Within hybrid DFT (HSE06), O6 Pr1 Se2 Tl1 (C2/c) (remark: 4f levels left out) is found to have a theoretical minimum vertical gap between the valence and conduction bands of 4.86 eV, a theoretical band gap including spin-orbit coupling of 4.77 eV and a theoretical minimum vertical band gap in the presence of SOC of 4.79 eV.

Within r²SCAN+rVV10, Cl8 H2 Hf1 Tl1 (C2/m) is found to have a net spin moment of 0.00 μB/atom.